Pb3SnS4 (space group No. 166) | DFT-r2SCAN | volume of the unit cell (hexagonal axes) 627.1 Å³ | number of formula units Z 3
HfZrN2 (space group P-6m2) | PET-OMAD-S (machine-learned potential) | volume of the unit cell 46.13 Å³ | number of formula units Z 1
PtPd3As (space group No. 12) | DFT-r2SCAN | volume of the unit cell (20 atoms) 321.1 Å³
CdZnS2 (space group No. 156) | SevenNet-0 (machine-learned potential) | volume of the unit cell 92.46 Å³ | number of atoms in the cell 4 | volume per atom 23.12 Å³
chalcopyrite MgSnP2 | r²SCAN+rVV10 | volume of the unit cell 396.8 Å³ | number of formula units Z 4
SrMg2ZnSi (space group I4mm) | DFT-r2SCAN | volume of the unit cell (Z = 2) 231.0 Å³
Cu3ScO6 (space group Cmmm) | r²SCAN+U+rVV10 | volume of the unit cell (Z = 2) 201.8 Å³
BaCd2AuZn (space group No. 107) | PET-MAD-S 1.6 (machine-learned potential) | volume of the unit cell (10 atoms) 252.3 Å³
A15 Fe | r²SCAN-L | volume of the unit cell (8 atoms) 94.37 Å³
Rh2AgGa2 (space group No. 127) | PET-MAD-S 1.6 (machine-learned potential) | volume of the unit cell (Z = 2) 146.6 Å³ | volume per atom 14.66 Å³
GeSi7C8 (space group No. 156) | GFN1-xTB (tight binding) | volume of the unit cell (16 atoms) 182.6 Å³ | volume per atom 11.41 Å³
Li6Cd5Se6S2 (space group P-4m2) | DFT-r2SCAN | volume of the unit cell (Z = 1) 435.3 Å³ | volume per atom 22.91 Å³